Computed values

CoNi2Al4 [P4/mmm] was studied in DFT-r2SCAN, where its maximum atomic magnetic moment μ_max equals 0.94 μB, its magnetic polarization J equals 0.13 T, its absolute value of the spin polarization at EF equals 14 % and its energy of the lowest non-ferromagnetic order relative to the ferromagnetic state equals 5.2 meV per magnetic atom.
Within DD-RSH-CAM, SrI2-type calcium dichloride is found to have a calculated Eg^dir − Eg (DD-RSH-CAM) of 0.00 eV.
SrCuN [P-6m2] was studied in DFT-r2SCAN, where its enthalpy of formation equals -0.15 eV per atom.
Tl2AgSbSe4 [I-42m] was studied in DFT-r2SCAN, where its atomic volume equals 28.7 Å3/atom.